First-principles data

Compound	Symmetry	Theory	Result
K4CdAsP	P21/m	r²SCAN	unit-cell volume 521.6 Å³; number of atoms in the cell 14
2H-WSSe	P6_3mc	LDA	unit-cell volume 109.9 Å³; number of atoms in the cell 6
LaRhBiO6	P312	GGA-PBEsol	unit-cell volume (Z = 1) 128.9 Å³
RbBaCuCl4	P2_1/m	r²SCAN+rVV10	unit-cell volume (14 atoms) 389.8 Å³; volume per atom 27.84 Å³
V17MnGa2Ge4	Pmm2	GGA-PBE	unit-cell volume (24 atoms) 322.6 Å³
Ti4CO	Imma	r²SCAN	unit-cell volume 301.7 Å³; number of formula units Z 4
MgCu2Ga	Fm-3m	mBEEF	unit-cell volume 216.5 Å³; number of formula units Z 4
MgHg2Se3	Cmc2_1	GGA-PBEsol	unit-cell volume 669.7 Å³; number of formula units Z 4